First-principles data

MgFeAlO4 [P4122, No. 91] | r2SCAN+U | specific heat at constant volume at 298 K: 0.722 kJ/(kg K)
TlAlS2 [C2/c, No. 15] | r2SCAN+rVV10 | specific heat at constant volume at 298 K: 0.300 kJ/(kg K)
SrCa2SbN [P4/mmm, No. 123] | r2SCAN | specific heat at constant volume at 298 K: 0.379 kJ/(kg K)
CaSn2O5 [P-1] | r2SCAN | specific heat at constant volume at 298 K: 0.429 kJ/(kg K)
YLF (LiYF4) | r2SCAN | specific heat at constant volume at 298 K: 0.727 kJ/(kg K)
Y3CuGeS7 [P63] | r2SCAN | specific heat at constant volume at 298 K: 0.432 kJ/(kg K)
Rb2MnCl6 [Fm-3m] | r2SCAN+U+rVV10 | specific heat at constant volume at 298 K: 0.481 kJ/(kg K)
KVOF4 [P21/c] | r2SCAN | specific heat at constant volume at 298 K: 0.774 kJ/(kg K)
AgAlTeSe [Cc, No. 9] | r2SCAN+rVV10 | specific heat at constant volume at 298 K: 0.273 kJ/(kg K)
Ba3In2P4 [Pnnm, No. 58] | r2SCAN+rVV10 | specific heat at constant volume at 298 K: 0.277 kJ/(kg K)
Ba6TeS5 [C2/m, No. 12] | r2SCAN+rVV10 | specific heat at constant volume at 298 K: 0.260 kJ/(kg K)
K2Mg(SeO3)2 [R-3m, No. 166] | r2SCAN | specific heat at constant volume at 298 K: 0.609 kJ/(kg K)